Simulation summary

r2SCAN+rVV10 gives rhombohedral B1 Ba2 Cl1 N2 in R-3m, no. 166 a unit cell volume (hexagonal axes) of 431.5 Å³ and a number of formula units Z of 3. PET-MAD-S 1.6 (machine-learned potential) gives monoclinic Ge1 Si3 Ti2 V2 in Pm, no. 6 a unit cell volume of 113.2 Å³ and a number of formula units Z of 1. DFT-LDA predicts that tetragonal Mg1 O2 Sn1 in P4mm, no. 99 has a unit-cell volume (4 atoms) of 67.30 Å³. SevenNet-0 (machine-learned potential) predicts that tetragonal H1 I1 Na1 Rb1 in P4mm, no. 99 has a conventional cell volume of 141.4 Å³, a number of formula units Z of 1 and a volume per atom of 35.36 Å³. hybrid DFT (HSE06) predicts that cubic Au1 Sb1 Sr2 in Fm-3m, no. 225 has a unit cell volume of 493.0 Å³ and a number of atoms in the cell of 16. DFT (r2SCAN) predicts that TaRh2Cu in P4/mmm has a unit cell volume of 56.02 Å³ and a number of atoms in the cell of 4. DFT (r2SCAN) predicts that tetragonal K2 Nb1 O6 Sb1 in I4/mmm, no. 139 has a conventional cell volume of 503.6 Å³ and a number of atoms in the cell of 40. DFT (r2SCAN) predicts that Ca2Sb2O7 in Imma has a unit-cell volume (44 atoms) of 559.7 Å³ and a volume per atom of 12.72 Å³. r2SCAN+U+rVV10 gives AgWF8 in P63mc a volume of the unit cell (Z = 2) of 274.6 Å³. DFT (r2SCAN) predicts that tetragonal Cd1 Pd5 S1 in P4/mmm, no. 123 has a unit cell volume of 109.6 Å³, a number of atoms in the cell of 7 and a volume per atom of 15.66 Å³. MACE-MPA-0 (machine-learned potential) gives tetragonal Al2 Co1 Ni1 in P4/mmm, no. 123 a unit cell volume (4 atoms) of 47.21 Å³. DFT (r2SCAN) predicts that rhombohedral silver(I) orthoborate in R32, no. 155 has a unit-cell volume (hexagonal axes, Z = 3) of 280.6 Å³. MS-PBEl predicts that AgBGeO4 in I-4 has a volume of the conventional unit cell of 171.1 Å³ and a number of formula units Z of 2. r2SCAN+U gives orthorhombic Ni1 O5 Sc2 in Cmcm, no. 63 a cell volume V (Z = 4) of 382.7 Å³ and a volume per atom of 11.96 Å³. GFN1-xTB (tight binding) gives trigonal Ge4 Pb1 Si3 in P3m1, no. 156 a unit cell volume (Z = 1) of 201.0 Å³. DFT (PBEsol) predicts that rhombohedral Pb3 S1 Se4 Sn2 in R3m, no. 160 has a volume of the conventional unit cell (hexagonal axes, Z = 3) of 810.0 Å³.